formula & space group & method & result \\
\hline
TlSbO$_3$ & R-3, no. 148 & rev-vdW-DF2 & cell volume V (hexagonal axes, Z = 6) 542.7 Å³; volume per atom 18.09 Å³ \\
C$_{23}$H$_{29}$O$_4$P & P1, no. 1 & r2SCAN+rVV10 & unit-cell volume 527.8 Å³; number of formula units Z 1 \\